Calculated properties

## AgCaTeF in P4/nmm
vdW-DF-cx results
density: 6.04 g/cm³
formation energy with respect to competing phases: 29 meV/atom